DFT results

[PBEsol] LiRhCuSb (P4/nmm), (101) surface (remark: perhaps lowered by a distortion): E_surf = 0.88 J m⁻²
[r2SCAN] PdCoP(0 0 1) slab (P4/nmm, tetragonal), Pd termination above P: E_surf = 1.47 J m⁻²